Calculated properties

| compound | symmetry | system | method | remark | migration barrier E$_{m}$ for 3D percolation [eV] |
|---|---|---|---|---|---|
| molybdomenite (lead(II) selenite) | - | diffusion of interstitial Pb, ion charge: 2, path: the easiest that leads in all three directions | r²SCAN on a learned potential's paths | - | 1.24 |
| Al6Ge5 | R-3c | Al migration by the interstitial mechanism, path: the easiest that leads in all three directions | r²SCAN on a learned potential's paths | The barrier in all three directions came out 0.08 eV below that of the easiest path, which can't be so. The two calculations differ in their size corrections or in the hops that they took to DFT, and both are that unsure | 0.25 |
| Ba$_{2}$WO$_{3}$F$_{4}$ | Cc | diffusion of interstitial Ba, ion charge: 2, path: the easiest that leads in all three directions | r²SCAN on a learned potential's paths | - | 1.23 |